Computed values

- Sc$_5$TiAu$_6$ (Immm): DFT (r2SCAN) unit cell volume 457.7 Å³, number of formula units Z 2
- Ni$_2$O$_3$ (R$\bar{3}$): DFT (r2SCAN) unit cell volume (hexagonal axes) 268.2 Å³, number of formula units Z 6
- Zn$_2$SnPbAs$_2$Sb$_2$ (C2): PET-OMAD-S (machine-learned potential) unit cell volume (Z = 2) 456.4 Å³
- Ca$_3$BeN$_2$O (P4/mmm): DFT (r2SCAN) unit cell volume (Z = 1) 99.56 Å³
- SiAl$_7$ (P4/mmm): DFT (r2SCAN) unit cell volume 125.1 Å³, number of formula units Z 1
- ScCo$_3$B (Pm$\bar{3}$m): DFT-PBE unit cell volume 57.35 Å³, number of atoms in the cell 5, volume per atom 11.47 Å³
- YRuPd2Ga4 (R-3m): DFT (r2SCAN) unit cell volume (hexagonal axes, Z = 3) 401.8 Å³
- Ni$_2$Pt$_2$Al (C2/m): r2SCAN+rVV10 unit cell volume (10 atoms) 128.8 Å³
- Sb$_2$ScFeO$_6$ (R3m): DFT-PBEsol (remark: not the ground state) unit cell volume (hexagonal axes) 413.5 Å³, number of atoms in the cell 30
- LaPd$_2$Hg$_2$ (Fmmm): MACE-MPA-0 (machine-learned potential) unit cell volume (20 atoms) 462.5 Å³
- Cu$_2$Zn$_3$HgB$_2$Se$_8$ (C2): DFT (r2SCAN) unit cell volume 651.6 Å³, number of formula units Z 2, volume per atom 20.36 Å³
- Pd$_7$SnPb$_7$ (Pm): PET-MAD-S 1.6 (machine-learned potential) unit cell volume 329.5 Å³, number of atoms in the cell 15, volume per atom 21.97 Å³